Calculated properties

Crystal & Space group & Case & Theory & Remark & Result \\
\hline
orthorhombic La$_4$As$_3$Te & Pmmm & - & r2SCAN+rVV10 & - & bare conduction-electron plasma energy E$_p$ 3.13 eV; smallest principal Drude plasma energy ħω_p 2.95 eV; energy of the lowest plasmon mode 0.99 eV; transparency window width above the plasmon energy 0.35 eV; solar absorptance of an opaque sample 67 %; luminous transmittance of a 10 nm thick film 48 % \\
YSc3O6 & Ia-3 & self-trapped electron & r2SCAN & no self-trapped carrier was found & polaron binding energy 0.00 eV \\
orthorhombic SZO & Pnma & Hf incorporated on the Sr sublattice (HfSr), 1 in 8 & PBEsol & - & substitutional energy 3.7 eV \\
trigonal Al$_2$TaHf$_3$C$_2$ & P3m1 & - & r2SCAN & - & ρ(300 K) 25 micro-ohm cm \\
orthorhombic Zn$_2$SiO$_5$ & Imm2 & (0 1 0)-oriented surface, terminated by 2 O, with 2 Zn beneath, from the bulk band edges & r2SCAN & - & surface electron affinity 4.3 eV \\
delafossite silver aluminum oxide & R$\bar{3}$m & - & r2SCAN & - & average Bader volume per Ag atom 16.6 Å^3; average Bader volume per Al atom 3.2 Å^3; average Bader volume per O atom 12.1 Å^3 \\
monoclinic Ca$_2$NaIO$_6$ & P2$_1$/c & F incorporated on the O sublattice (FO), site 4e at 0.26 0.73 0.43 & HSE06 & - & ε(+/0) − E$_v$ 3.11 eV; E$_c$ − ε(+/0) 1.78 eV; ε(0/-) − E$_v$ 3.35 eV; E$_c$ − ε(0/-) 1.54 eV \\
tetragonal Ga$_2$PtIrCo$_2$Mn$_2$ & P$\bar{4}$m2 & - & r2SCAN & - & volume 13 Å^3/atom \\
tetragonal Ni$_6$MnMo & P4/mmm & - & r2SCAN & - & average Bader volume per Mo atom 12.7 Å^3; average Bader volume per Mn atom 10.3 Å^3; average Bader volume per Ni atom 11.4 Å^3 \\
tetragonal CuYAsO & P4/nmm & - & HSE06 & - & calculated bandgap 0.0 eV \\
tetragonal FeCaSi$_4$O$_{10}$ & P4/ncc & - & r2SCAN+U & - & average Bader charge of Ca 1.66 e; average Bader charge of Fe 1.47 e; average Bader charge of Si 3.35 e; average Bader charge of O -1.65 e \\
CoGe(001)/Tb(10$\bar{1}$0) & - & - & r2SCAN+rVV10 & - & interface separation energy 3.95 J m-2; shortest interfacial contact distance 2.61 Å; contact potential 0.401 eV \\